Simulation summary

We ran r²SCAN on Co3Si (space group #194) and found that its cell volume (Z = 2) is 84.72 Å³.
When Na4Sn2Si3O12 (space group #167) is calculated with r²SCAN, the cell volume (hexagonal axes) is 1555 Å³, the number of formula units Z is 6 and the volume per atom is 12.34 Å³.
We ran GGA-PBE on Pb6S3SeTe2 (space group #12) and found that its cell volume is 725.0 Å³ and its number of atoms in the cell is 24.
We ran r2SCAN+rVV10 on InAl2As3 (space group #9) and found that its cell volume (Z = 4) is 583.9 Å³.
We ran PBE+D3(BJ) on AlGa3N4 (space group #44) and found that its cell volume is 209.1 Å³ and its number of formula units Z is 2.
When TbMo2Al4 (space group #139) is calculated with r²SCAN, the cell volume is 241.2 Å³, the number of atoms in the cell is 14 and the volume per atom is 17.23 Å³.
When SbS2 (space group #12) is calculated with HSE06+D3, the cell volume is 277.9 Å³ and the number of atoms in the cell is 12.
We ran PET-MAD-S 1.6 (machine-learned potential) on Sc2NaInSe4 (space group #10) and found that its cell volume is 195.1 Å³ and its number of atoms in the cell is 8.
When PrPdSn (space group P-62m) is calculated with r²SCAN, the cell volume is 209.1 Å³, the number of atoms in the cell is 9 and the volume per atom is 23.23 Å³.
When InNbS4 (space group #65) is calculated with GGA-PBEsol, the cell volume is 265.3 Å³ and the number of atoms in the cell is 12.
We ran PET-MAD-S 1.6 (machine-learned potential) on Sn2PbSi5 (space group #111) and found that its cell volume is 208.2 Å³ and its number of formula units Z is 1.
We ran r²SCAN on NdRhSn3 (space group #107) and found that its cell volume (10 atoms) is 247.5 Å³.
When Ag8SbAsP (space group #5) is calculated with r²SCAN, the cell volume is 424.8 Å³, the number of formula units Z is 2 and the volume per atom is 19.31 Å³.
When Cs7KPdP (space group #6) is calculated with r²SCAN, the cell volume is 1715 Å³, the number of atoms in the cell is 20 and the volume per atom is 85.74 Å³.
We ran r2SCAN+D3 on orthorhombic vanadia (space group #59) and found that its cell volume (14 atoms) is 174.2 Å³.
When ordered Ga0.5Al0.5BAs2 (space group #38) is calculated with PET-OMat-S (machine-learned potential), the cell volume (16 atoms) is 296.8 Å³ and the volume per atom is 18.55 Å³.
When Ti5Ni3 (space group #123) is calculated with r²SCAN, the cell volume (8 atoms) is 113.9 Å³ and the volume per atom is 14.24 Å³.
We ran r²SCAN on β-strontium dibromide (space group #225) and found that its cell volume is 405.8 Å³ and its number of formula units Z is 4.
We ran GGA-PBEsol on Mg3PtGa3Ge2 (space group P-62m) and found that its cell volume is 157.8 Å³ and its number of atoms in the cell is 9.
When Zr3NbN4 (space group #74) is calculated with MACE-MPA-0 (machine-learned potential), the cell volume (Z = 4) is 382.5 Å³.
When Ba4ZnIn (space group P4/mmm) is calculated with r²SCAN, the cell volume is 277.1 Å³ and the number of atoms in the cell is 6.
When CoAl(BO3)2 (space group #13) is calculated with r2SCAN+U, the cell volume is 157.6 Å³ and the number of formula units Z is 2.
We ran GGA-PBE on Be2AlCrO5 (space group Cc) and found that its cell volume (Z = 4) is 307.8 Å³ and its volume per atom is 8.550 Å³.
When SrZn3Si (space group I4mm) is calculated with HSE06, the cell volume is 198.5 Å³, the number of atoms in the cell is 10 and the volume per atom is 19.85 Å³.